Crystal & Symmetry & Functional & Remark & Density of states within about 0.2 eV of the Fermi level [states/eV per atom] & Spin polarisation near the Fermi level [%] \\
\hline
GdTl3 & Pm-3m & WC & doubtful & 0.797 & -42.84 \\